Crystal	Symmetry	Case	Method	Remark	Result
Be/amorphous HfO₂	-	-	r²SCAN with HSE06 band edges	a learned potential made the glass; doubtful	Schottky barrier height for holes 4.37 eV
Al₄Ir₅Mn	P4/mmm	(001) surface plane, terminated by half a plane of Al over Ir	DFT (r2SCAN)	-	surface energy averaged over both terminations 2.84 J/m2; isotropic part of the mean tensile surface stress 3.4 N/m
amorphous Si94Ti6 oxynitride with 28% N	-	-	a learned potential	-	ρ 2.549 g/cm^3; number density (ρ_N) 75.017 atoms/nm³; cation coordination number (average) 4.028
InAg₂Nd	Fm-3m	-	DFT (r2SCAN)	-	TCR at 300 K 0.34 % per K; ρ(77 K) 6.4 μΩ·cm; ρ_wire (8 nm, 300 K, best of three axes) 47 μΩ·cm; current-weighted electron mean free path at 300 K 6.9 nm; Drude relaxation time at 300 K 8.6 fs; Wiedemann–Franz estimate of κ_e at T = 300 K 26 W m-1 K-1
Mn₃NaS₆	P-3m1	-	r²SCAN+rVV10	-	largest atom-resolved magnetic moment 3.41 Bohr magnetons; saturation magnetic polarisation J_s 0.65 T; absolute value of the spin polarization at E_F 100 %; magnetic energy difference ΔE = E_other − E_FM (lowest-energy other order) 6 meV per magnetic atom
C₂₄H₂₆N₄	P-1	-	r²SCAN+rVV10	-	bulk modulus B_0 12 GPa
Li2MoO3(TeO3)	P21/c	-	r²SCAN+D4	-	calculated E_gap 3.34 eV
YO	Fm-3m	-	DFT (r2SCAN)	-	mass density 6.32 g/cm^3; cohesive energy of the solid 6.47 eV atom⁻¹; DOS at the Fermi level 0.391 per eV per atom
sphalerite (ZnS)	-	Ag-vacancy pair (AgZn–VS)	hybrid DFT (HSE06)	-	complex binding energy ((Ag_Zn-V_S)⁺¹ formed from Ag_Zn⁻¹ + V_S⁺², positive means attraction) 1.31 eV; complex binding energy ((Ag_Zn-V_S)⁻¹ formed from Ag_Zn⁻¹ + V_S⁰, positive means attraction) 1.45 eV
Bi₄P₂Se₃	P-3m1	-	HSE06+D3	-	lowest optical phonon frequency at Γ (imaginary shown as negative) 18.26 cm-1
GaSc₂	P6₃/mmc	-	DFT (r2SCAN)	metallic, and in good metals electrons carry most of the heat	bulk/shear modulus ratio 1.67; longitudinal sound velocity 5.66 km/s; shear-wave speed c_s 3.27 km/s; mean sound velocity v_m 3.63 km/s; θ_Debye 396 K; minimum lattice contribution to the thermal conductivity 0.91 W m-1 K-1
CuZn₃Se₄	P-43m	-	DFT (r2SCAN)	without LO-TO splitting	ω_max(Γ) 216 cm-1
CoPSe	Pbca	vacancy on the Co sublattice (VCo)	r²SCAN with HSE06 band edges	further charges may be stable	zero-phonon line energy E_ZPL for capture of a hole by the defect with charge -1 0.77 eV; structural relaxation energy after a defect of charge -1 captures a hole 0.06 eV; luminescence peak if a centre of charge -1 captures a hole radiatively 0.71 eV; 300 K emission peak width (FWHM) for capture of a VBM hole by the -1 charge state 0.13 eV
AgTa₂F₁₂	P-1	-	rVV10	-	lowest optical phonon frequency at Γ (imaginary shown as negative) 45.95 cm-1
Cu₃V₅Nb₂	P4/nmm	-	DFT (r2SCAN)	-	largest atom-resolved magnetic moment 1.38 Bohr magnetons; saturation magnetic polarisation J_s 0.00 T; absolute value of the spin polarization at E_F 0.00 %; magnetic energy difference ΔE = E_other − E_FM (lowest-energy other order) -41 meV per magnetic atom
B19 RhMo	-	+2% (100) biaxial strain, out-of-plane dimension fixed	DFT (PBEsol)	-	mean density of states in a window of roughly ±0.2 eV centred on E_F 0.849 states/eV per atom; average band velocity magnitude at E_F 4.691 10⁵ m/s; energy relative to the unstrained structure 22.28 meV/atom; mean biaxial stress (tension positive) 12.15 GPa